DFT results

formula; space group; system; theory; result
ordered Sn0.8Ge0.2S0.9Se0.1; P1; neutral V_{Sn} (site 5 of 8), vs. pure elements, 40 atoms/cell; PBEsol; defect formation energy 0.8 eV
SrMgAgSi2; I-4m2; -; r2SCAN; "unscreened Drude ħω_p 4.30 eV; unscreened plasma energy (minimum over polarisation directions) 4.01 eV; position of the lowest plasmon resonance 13.28 eV; total solar absorptance of an opaque surface 54 %; visible light transmission (VLT) through a 10 nm film 33 %; hyperbolic window width 0.06 eV"